Calculated properties

Formula, Symmetry, Theory, Cell volume (hexagonal axes) [Å³], Number of atoms in the cell, Volume per atom [Å³]
Mg2InVO6, R3, PBEsol, 319.1, 30, 10.64